At the HSEsol level, Fe6BSi2 [No. 189] shows a cell volume of 95.79 Å³, a number of atoms in the cell of 9 and a volume per atom of 10.64 Å³. According to HSE, Ba2Sr3Ge2N6 [No. 15] has a cell volume of 961.5 Å³ and a number of formula units Z of 4. At the SevenNet-0 (machine-learned potential) level, YSbTe4 [No. 187] (remark: doubtful: it relaxed to a cell whose proportions differ from the given one's by over 8%) shows a cell volume of 214.9 Å³ and a number of formula units Z of 1. According to HSE, Pb2CdS3 [No. 71] has a cell volume (Z = 2) of 293.8 Å³ and a volume per atom of 24.48 Å³. According to BEEF-vdW, Ti7Ni [No. 139] has a cell volume of 258.9 Å³, a number of atoms in the cell of 16 and a volume per atom of 16.18 Å³. According to r²SCAN, ZrRuSi [No. 189] has a cell volume of 142.8 Å³ and a number of formula units Z of 3. According to r²SCAN, NaPd2H4 [I41/a] has a cell volume of 287.6 Å³, a number of formula units Z of 4 and a volume per atom of 10.27 Å³. According to MACE-MPA-0 (machine-learned potential), AlB2-type zirconium diboride has a cell volume of 31.32 Å³ and a number of atoms in the cell of 3. At the r²SCAN level, Ga2CO [No. 160] shows a cell volume (hexagonal axes) of 148.0 Å³ and a number of atoms in the cell of 12. According to PET-OMAD-S+D3(BJ) (machine-learned potential), In4SeS3 [No. 6] has a cell volume of 176.7 Å³ and a number of atoms in the cell of 8. At the HSE level, Pt2Cu [P63/mmc] shows a cell volume (6 atoms) of 85.34 Å³ and a volume per atom of 14.22 Å³. According to GGA-PBE, Sc2Ga3AlN6 [No. 10] has a cell volume (Z = 1) of 122.7 Å³. According to GGA-PBEsol, TiGeSi2N4O2 [No. 1] has a cell volume of 133.9 Å³ and a number of formula units Z of 1. At the r²SCAN level, Cu3TaTe2Se2 [Cmm2] shows a cell volume (Z = 2) of 393.4 Å³. According to r2SCAN+rVV10, K2PaSe3 [No. 12] has a cell volume (24 atoms) of 745.4 Å³. At the PBE+U level, Ni2InVO6 [No. 146] shows a cell volume (hexagonal axes) of 326.1 Å³ and a number of formula units Z of 3.